Calculated properties

BaSrZnS3 (space group Pnma), at 600 K / r²SCAN+rVV10 / median heat-carrier MFP 13 nm / v_median of heat-carrying phonons 2.4 km s⁻¹ / median heat-carrier lifetime 5.5 ps
Cr₂NiB₂ (space group Immm), T/K = 600 / r2SCAN / median heat-carrier MFP 27 nm / v_median of heat-carrying phonons 4.6 km s⁻¹ / median heat-carrier lifetime 5.1 ps
Mg₅CoO₆ (space group C2/m), T/K = 300 / r²SCAN+U / median heat-carrier MFP 76 nm / v_median of heat-carrying phonons 5.4 km s⁻¹ / median heat-carrier lifetime 13 ps
otavite (CdCO3) (space group R-3c), at 600 K / r2SCAN / median heat-carrier MFP 7.1 nm / v_median of heat-carrying phonons 2.4 km s⁻¹ / median heat-carrier lifetime 2.8 ps